First-principles data

Zr(0001) on TeO2(101) (paratellurite structure) was studied in r2SCAN+rVV10 (remark: the interface didn't stay intact; this method failed its lab check), where its work of interfacial separation per unit area equals 6.45 J m-2, its work of adhesion W$_{ad}$ (at most 2γ_metal) equals 3.90 J m-2 and its θ$_{c}$ equals 0 deg.
Within r2SCAN+rVV10, α-MoB(001) on a zircon-type ZrSiO$_{4}$(110) substrate (remark: this method failed a lab check: work of separation) is found to have an interface separation energy of 1.02 J m-2.
Within r2SCAN+rVV10, hexagonal Ru(10$\bar{1}$1) on an orthorhombic ZnSiN$_{2}$(010) substrate (remark: this method failed a lab check: work of separation) is found to have an interface separation energy of 2.94 J m-2.
rock-salt TbAs(100) on a monoclinic HfO$_{2}$(111) substrate was studied in r2SCAN+rVV10 (remark: this method failed a lab check: work of separation), where its interface separation energy equals 1.08 J m-2.
cubic CdF$_{2}$(111) on a cubic AlP(111)A substrate, fit 2 was studied in r2SCAN+rVV10, where its interface separation energy equals 2.33 J m-2, its shortest distance across the interface equals 1.78 Å and its interface dipole Δ equals -1.47 eV.
P-4m2 HgCdTe2(100) [zincblende (110)] on Fm-3m CeO2(110) was studied in r2SCAN+rVV10, where its interface separation energy equals 0.545 J m-2, its shortest distance across the interface equals 2.22 Å and its interface dipole Δ equals 1.79 eV.
rhombohedral RbLuO$_{2}$(0001) on a hexagonal WSe$_{2}$(0001) substrate was studied in r2SCAN+rVV10, where its interface separation energy equals 0.335 J m-2, its shortest distance across the interface equals 3.67 Å and its interface dipole Δ equals -2.62 eV.
Within r2SCAN+rVV10, hexagonal Cr$_{2}$AlC(0001) on a cubic Ca$_{3}$SnO(110) substrate (remark: this method failed a lab check: work of separation) is found to have an interface separation energy of 1.49 J m-2.
cubic LaRh$_{2}$(100) on an orthorhombic Sb$_{2}$S$_{3}$(100) substrate was studied in r2SCAN+rVV10 (remark: this method failed a lab check: work of separation), where its interface separation energy equals 2.78 J m-2.
Within r2SCAN+rVV10, monoclinic MgV$_{2}$O$_{6}$(001) on a rhombohedral FeBO$_{3}$(10$\bar{1}$4) substrate is found to have an interface separation energy of 0.940 J m-2, a shortest distance across the interface of 1.97 Å and an interface dipole Δ of -1.03 eV.
tetragonal InGaP$_{2}$(100) [zincblende (110)] on a cubic Si(110) substrate, fit 3 was studied in r2SCAN+rVV10, where its interface separation energy equals 2.75 J m-2, its shortest distance across the interface equals 2.26 Å and its interface dipole Δ equals -0.0129 eV.
Within r2SCAN+rVV10, rhombohedral GaF$_{3}$(01$\bar{1}$2) on an orthorhombic BiVO$_{4}$(010) substrate is found to have an interface separation energy of 1.15 J m-2, a shortest distance across the interface of 1.96 Å and an interface dipole Δ of 2.23 eV.